| Crystal | Symmetry | Case | Theory | Remark | Result |
|---|---|---|---|---|---|
| PbLa2ZrO6 | R32, no. 155 | - | r2SCAN meta-GGA | - | ρ 6.383 g/cc; ⟨dNN⟩ 2.181 Å; lattice constant a 6.227 Å; lattice parameter c 15.62 Å; mean La-site bond distance (CN = 6) 2.423 Å |
| Ta4OsFe3 | P4/mmm, no. 123 | - | r2SCAN meta-GGA | - | polycrystalline shear wave velocity 2.429 km s⁻¹; Debye temperature from elastic constants 329.7 K |
| CeAuSb2 | P4/nmm, no. 129 | - | r²SCAN+rVV10 | - | number of 5s electrons per antimony atom in filled states 1.6; DOS-weighted average of E − EF over occupied Sb 5s states -9.41 eV; number of 5p electrons per antimony atom in filled states 3.4; DOS-weighted average of E − EF over occupied Sb 5p states -2.91 eV |
| YbRuIrGe2 | I-4m2, no. 119 | - | r2SCAN meta-GGA | - | number of 5d electrons per ytterbium atom in filled states 1.8; DOS-weighted average of E − EF over occupied Yb 5d states -4.12 eV; number of 4f electrons per ytterbium atom in filled states 13.6; DOS-weighted average of E − EF over occupied Yb 4f states -0.53 eV; number of 4d electrons per ruthenium atom in filled states 7.5; DOS-weighted average of E − EF over occupied Ru 4d states -2.30 eV |
| Ba6MoWO12 | R-3, no. 148 | - | DFT (PBEsol) | - | single-crystal elastic constant C44 18.21 GPa; highest Γ-point phonon frequency of the simulation cell 754.9 cm-1; enthalpy of mixing ΔH_mix from the R-3 end members Ba3MoO6 and Ba3WO6 0.933 meV atom⁻¹; polycrystalline Poisson's ratio ν (Hill average) 0.379; longitudinal sound speed in the polycrystalline material 4.474 km s⁻¹; polycrystalline shear wave velocity 1.975 km s⁻¹ |
| Co3MnS4 | P-43m, no. 215 | - | r2SCAN meta-GGA | - | elastic stiffness C11 80.2 GPa; elastic stiffness C12 18.6 GPa; elastic stiffness C44 25.7 GPa |
| Nb4MoRh5 | Pmmm, no. 47 | - | r2SCAN meta-GGA | - | ε″ (interband, 0.5 eV) 70; ε″ (interband, 0.75 eV) 29; ε″ (interband, 1 eV) 22; ε″ (interband, 1.25 eV) 26; ε″ (interband, 1.5 eV) 30; ε″ (interband, 2 eV) 38 |
| Mg2PtHg | Fm-3m, no. 225 | (110) slab | r2SCAN meta-GGA | - | surface energy per unit area 0.82 J m-2 |
| Nb5N6 | P63/mcm | interstitial Co | revTPSS | - | interstitial cobalt binding energy -2.00 eV; change in cell volume induced by one extra cobalt atom 1.6 Å³; net spin moment change of the simulation cell after inserting one cobalt atom 0.00 μB |
| Pt2Bi3 | R-3c, no. 167 | - | r²SCAN+rVV10 | - | R at λ = 450 nm 59 %; R at λ = 550 nm 62 %; R at λ = 633 nm 66 %; R at λ = 650 nm 67 % |
| Ga2Te3 | Imm2, no. 44 | - | r²SCAN+rVV10 | - | cell volume per atom 31.3 A^3/atom |
| Ti2PtSe6 | C2/m | at 6 GPa | r²SCAN+D3(BJ) | - | longest Se–neighbour distance in the first coordination sphere 2.526 Å; relative volume change -11.37 % |
| YbB6 | Pm-3m | - | r²SCAN + spin-orbit coupling | The undoped crystal's own electrons and holes change the coefficient by 10 μV/K or more up to 10²¹ per cm³ at 300 K, up to 10²¹ at 600 K and up to 10²¹ at 900 K, and the second set's often at heavier doping and lower temperature too. Those values, of which some even have their sign reversed, hang on the gap, and on giving electrons and holes the same relaxation time. r2SCAN usually makes a gap too narrow; The holes are so heavy that they may hop rather than move in bands, which the calculation assumes | thermopower of the undoped material at 300 K assuming DOS-proportional scattering -192 μV K⁻¹; thermopower of the undoped material at 600 K assuming DOS-proportional scattering -131 μV K⁻¹; thermopower of the undoped material at 900 K assuming DOS-proportional scattering -104 μV K⁻¹ |
| Pt5In | C2/m, no. 12 | - | r2SCAN meta-GGA | - | platinum 5d density of states at the Fermi energy per eV per platinum atom 1.06; indium 5s density of states at the Fermi energy per eV per indium atom 0.051; indium 5p density of states at the Fermi energy per eV per indium atom 0.13 |
| Pr7Pt3 | P6_3mc, no. 186 | - | r2SCAN meta-GGA | - | Pr–Pt nearest-neighbor distance 2.93 Å |
| La3Pd4Sb4 | Immm, no. 71 | - | r2SCAN meta-GGA | - | mean interband ε″ (800–2500 nm) 24 |